We ran r²SCAN on ReRh2Pt (P4/mmm, No. 123) and found that its unit-cell volume is 57.28 Å³ and its number of formula units Z is 1.
We ran PW91 on akimotoite (MgSiO3) (R-3) and found that its unit-cell volume (hexagonal axes) is 273.9 Å³ and its number of formula units Z is 6.
We ran GGA-PBEsol on K3AgBr2 (I4/mmm) and found that its unit-cell volume is 440.9 Å³, its number of formula units Z is 2 and its volume per atom is 36.74 Å³.
We ran r²SCAN on PtIn (P63/mmc, No. 194) and found that its unit-cell volume is 81.32 Å³, its number of atoms in the cell is 4 and its volume per atom is 20.33 Å³.
When Na2Tb3Mg2Zr2B8 (P-3m1, No. 164) is calculated with r2SCAN+rVV10, the unit-cell volume is 269.4 Å³ and the number of atoms in the cell is 17.
When β-PtO2 (Pnnm) is calculated with r²SCAN, the unit-cell volume (Z = 2) is 64.77 Å³.
When Ta10Te5Se13 (Cmc21, No. 36) is calculated with r2SCAN+rVV10, the unit-cell volume is 2521 Å³, the number of formula units Z is 4 and the volume per atom is 22.51 Å³.
We ran r²SCAN on MoB (Pnma) and found that its unit-cell volume is 82.70 Å³, its number of atoms in the cell is 8 and its volume per atom is 10.34 Å³.
When Mn4GaIn (Cmmm) is calculated with SevenNet-l3i5 (machine-learned potential) (remark: doubtful: it relaxed to a cell whose proportions differ from the given one's by over 8%), the unit-cell volume is 162.8 Å³, the number of formula units Z is 2 and the volume per atom is 13.56 Å³.
When ordered Sb2Se1.5Te1.5 (Pmn21, No. 31) is calculated with PET-MAD-S 1.6+D3(BJ) (machine-learned potential), the unit-cell volume (20 atoms) is 611.4 Å³.
We ran r²SCAN on CaFe4Ge6 (I-42m, No. 121) and found that its unit-cell volume is 346.9 Å³, its number of atoms in the cell is 22 and its volume per atom is 15.77 Å³.
When NbSiC2 (P63mc, No. 186) is calculated with LDA, the unit-cell volume (Z = 2) is 95.36 Å³.
When Ti2SnC MAX phase (P63/mmc, No. 194) is calculated with GGA-PBEsol, the unit-cell volume is 116.4 Å³ and the number of formula units Z is 2.
We ran MACE-MPA-0 (machine-learned potential) on InGa2AlS6 (R3, No. 146) and found that its unit-cell volume (hexagonal axes) is 583.0 Å³ and its number of formula units Z is 3.
We ran r²SCAN on MnNiPtAl (F-43m, No. 216) and found that its unit-cell volume is 215.2 Å³, its number of formula units Z is 4 and its volume per atom is 13.45 Å³.
When CsCl-type RuAl is calculated with r²SCAN, the unit-cell volume (2 atoms) is 26.52 Å³.
When NaBi (P4/mmm) is calculated with PET-OMat-S (machine-learned potential), the unit-cell volume is 58.48 Å³ and the number of atoms in the cell is 2.
We ran MACE-MPA-0 (machine-learned potential) on TaWAl (Fmm2) and found that its unit-cell volume (Z = 12) is 583.2 Å³.
We ran r2SCAN+U on LiPbWF8 (I-4, No. 82) and found that its unit-cell volume is 297.2 Å³ and its number of formula units Z is 2.
We ran PET-MAD-S 1.6 (machine-learned potential) on tetragonal InTe (I4/mcm) and found that its unit-cell volume is 530.6 Å³ and its number of formula units Z is 8.
When Pb2AlNbO6 (Pmm2, No. 25) is calculated with GGA-PBEsol, the unit-cell volume (10 atoms) is 121.9 Å³.
We ran GGA-PBE on HfSi4Ge5 (I-4m2, No. 119) and found that its unit-cell volume (Z = 2) is 465.6 Å³ and its volume per atom is 23.28 Å³.
When Cd8S5SeTe2 (P2/m, No. 10) is calculated with MACE-MPA-0 (machine-learned potential), the unit-cell volume is 370.2 Å³, the number of formula units Z is 1 and the volume per atom is 23.14 Å³.
We ran r2SCAN+D4 on zinc-blende BeSe and found that its unit-cell volume is 136.6 Å³ and its number of atoms in the cell is 8.